Computed values

According to r2SCAN+U, CuCo2(PO4)2 (space group P-1, no. 2) (at 600 kelvin) has a κL ∥ a (within one 100 nm grain) of 3.8 W/(m K), a b-axis lattice thermal conductivity of a single 100 nm grain of 3.5 W/(m K) and a phonon thermal conductivity in the c direction inside one 100 nm grain of 3.1 W/(m K).
According to r2SCAN+U, MgInCrO4 (space group P4122, no. 91) (at 600 kelvin) has a κL ∥ a (within one 100 nm grain) of 6.3 W/(m K), a b-axis lattice thermal conductivity of a single 100 nm grain of 6.3 W/(m K) and a phonon thermal conductivity in the c direction inside one 100 nm grain of 7.0 W/(m K).
At the r2SCAN+rVV10 level, KSbS2 (space group C2/c, no. 15) (at 300 kelvin) shows a κL ∥ a (within one 100 nm grain) of 1.6 W/(m K), a b-axis lattice thermal conductivity of a single 100 nm grain of 1.0 W/(m K) and a phonon thermal conductivity in the c direction inside one 100 nm grain of 1.8 W/(m K).
At the DFT (r2SCAN) level, wurtz-stannite Cu2FeSiS4 (at 600 kelvin) shows a κL ∥ a (within one 100 nm grain) of 1.6 W/(m K), a b-axis lattice thermal conductivity of a single 100 nm grain of 1.6 W/(m K) and a phonon thermal conductivity in the c direction inside one 100 nm grain of 1.8 W/(m K).
At the r2SCAN+U level, NiMnCr2O6 (space group R3, no. 146) (at 600 kelvin) shows a κL ∥ a (within one 100 nm grain) of 7.7 W/(m K), a b-axis lattice thermal conductivity of a single 100 nm grain of 7.7 W/(m K) and a phonon thermal conductivity in the c direction inside one 100 nm grain of 7.4 W/(m K).
According to r2SCAN+U, Sr2NiMoO6 (strontium nickel molybdate) (space group I4/m, no. 87) (at 600 kelvin) has a κL ∥ a (within one 100 nm grain) of 1.4 W/(m K), a b-axis lattice thermal conductivity of a single 100 nm grain of 1.4 W/(m K) and a phonon thermal conductivity in the c direction inside one 100 nm grain of 1.7 W/(m K).
At the DFT (r2SCAN) level, matlockite-type samarium oxychloride (at 300 kelvin) shows a κL ∥ a (within one 100 nm grain) of 6.3 W/(m K), a b-axis lattice thermal conductivity of a single 100 nm grain of 6.3 W/(m K) and a phonon thermal conductivity in the c direction inside one 100 nm grain of 1.4 W/(m K).
According to r2SCAN+U, MgVO2 (space group R-3m, no. 166) (at 300 kelvin) has a κL ∥ a (within one 100 nm grain) of 21 W/(m K), a b-axis lattice thermal conductivity of a single 100 nm grain of 21 W/(m K) and a phonon thermal conductivity in the c direction inside one 100 nm grain of 16 W/(m K).
At the DFT (r2SCAN) level, Ba3ZrIr2O9 (space group P63/mmc, no. 194) (at 300 kelvin) shows a κL ∥ a (within one 100 nm grain) of 3.1 W/(m K), a b-axis lattice thermal conductivity of a single 100 nm grain of 3.1 W/(m K) and a phonon thermal conductivity in the c direction inside one 100 nm grain of 3.4 W/(m K).
At the DFT (r2SCAN) level, SrPtTeO6 (space group P312, no. 149) (at 300 kelvin) shows a κL ∥ a (within one 100 nm grain) of 8.3 W/(m K), a b-axis lattice thermal conductivity of a single 100 nm grain of 8.3 W/(m K) and a phonon thermal conductivity in the c direction inside one 100 nm grain of 2.8 W/(m K).
At the DFT (r2SCAN) level, Ca2GeO4 (calcium orthogermanate) (space group P21/c, no. 14) (at 300 kelvin) shows a κL ∥ a (within one 100 nm grain) of 1.8 W/(m K), a b-axis lattice thermal conductivity of a single 100 nm grain of 2.3 W/(m K) and a phonon thermal conductivity in the c direction inside one 100 nm grain of 1.9 W/(m K).
According to DFT (r2SCAN), Er2SiO4Se (space group Pbcm, no. 57) (at 300 kelvin) has a κL ∥ a (within one 100 nm grain) of 1.8 W/(m K), a b-axis lattice thermal conductivity of a single 100 nm grain of 2.9 W/(m K) and a phonon thermal conductivity in the c direction inside one 100 nm grain of 1.8 W/(m K).
At the DFT (r2SCAN) level, HfZr2Pt4Sb4 (space group I-42m) (at 300 K) shows a κL ∥ a (within one 100 nm grain) of 4.2 W/(m K), a b-axis lattice thermal conductivity of a single 100 nm grain of 4.2 W/(m K) and a phonon thermal conductivity in the c direction inside one 100 nm grain of 3.9 W/(m K).
According to r2SCAN+U, sarcopside-type Ni3(PO4)2 (space group P21/c) (at 600 K) has a κL ∥ a (within one 100 nm grain) of 2.8 W/(m K), a b-axis lattice thermal conductivity of a single 100 nm grain of 3.9 W/(m K) and a phonon thermal conductivity in the c direction inside one 100 nm grain of 3.1 W/(m K).
According to DFT (r2SCAN), LiHoO2 (space group P21/c, no. 14) (at 300 kelvin) has a κL ∥ a (within one 100 nm grain) of 4.4 W/(m K), a b-axis lattice thermal conductivity of a single 100 nm grain of 4.3 W/(m K) and a phonon thermal conductivity in the c direction inside one 100 nm grain of 3.9 W/(m K).
According to r2SCAN+U, ScV2O6 (space group Cm) (at 300 K) has a κL ∥ a (within one 100 nm grain) of 1.9 W/(m K), a b-axis lattice thermal conductivity of a single 100 nm grain of 3.2 W/(m K) and a phonon thermal conductivity in the c direction inside one 100 nm grain of 2.5 W/(m K).
At the DFT (r2SCAN) level, SrAlSiN3 (space group P21) (at 600 K) shows a κL ∥ a (within one 100 nm grain) of 5.2 W/(m K), a b-axis lattice thermal conductivity of a single 100 nm grain of 5.2 W/(m K) and a phonon thermal conductivity in the c direction inside one 100 nm grain of 5.0 W/(m K).
According to r2SCAN+rVV10, CsKSiSeS2 (space group C2/m, no. 12) (at 300 kelvin) has a κL ∥ a (within one 100 nm grain) of 0.56 W/(m K), a b-axis lattice thermal conductivity of a single 100 nm grain of 0.70 W/(m K) and a phonon thermal conductivity in the c direction inside one 100 nm grain of 0.59 W/(m K).
At the DFT (r2SCAN) level, GdNbO4 (space group P2/c) (at 300 K) shows a κL ∥ a (within one 100 nm grain) of 4.4 W/(m K), a b-axis lattice thermal conductivity of a single 100 nm grain of 4.0 W/(m K) and a phonon thermal conductivity in the c direction inside one 100 nm grain of 5.0 W/(m K).
At the DFT (r2SCAN) level, Hf2TiNi2Pd2As4 (space group Pm, no. 6) (at 300 kelvin) (remark: metallic, and in good metals electrons carry most of the heat; the lattice part leaves out scattering by electrons, so may be too high) shows a κL ∥ a (within one 100 nm grain) of 2.1 W/(m K), a b-axis lattice thermal conductivity of a single 100 nm grain of 3.1 W/(m K) and a phonon thermal conductivity in the c direction inside one 100 nm grain of 2.6 W/(m K).
At the DFT (r2SCAN) level, CuRhSnS4 (space group Imma, no. 74) (at 300 kelvin) shows a κL ∥ a (within one 100 nm grain) of 4.0 W/(m K), a b-axis lattice thermal conductivity of a single 100 nm grain of 3.6 W/(m K) and a phonon thermal conductivity in the c direction inside one 100 nm grain of 3.3 W/(m K).
At the r2SCAN+rVV10 level, GdScBr6 (space group C2, no. 5) (at 300 kelvin) shows a κL ∥ a (within one 100 nm grain) of 0.65 W/(m K), a b-axis lattice thermal conductivity of a single 100 nm grain of 0.63 W/(m K) and a phonon thermal conductivity in the c direction inside one 100 nm grain of 0.32 W/(m K).
At the DFT (r2SCAN) level, Ba6Lu2W3O18 (space group R-3m, no. 166) (at 600 kelvin) shows a κL ∥ a (within one 100 nm grain) of 1.6 W/(m K), a b-axis lattice thermal conductivity of a single 100 nm grain of 1.6 W/(m K) and a phonon thermal conductivity in the c direction inside one 100 nm grain of 1.1 W/(m K).
According to r2SCAN+rVV10, VTe (space group P4/nmm) (at 600 K) has a κL ∥ a (within one 100 nm grain) of 4.5 W/(m K), a b-axis lattice thermal conductivity of a single 100 nm grain of 4.5 W/(m K) and a phonon thermal conductivity in the c direction inside one 100 nm grain of 0.59 W/(m K).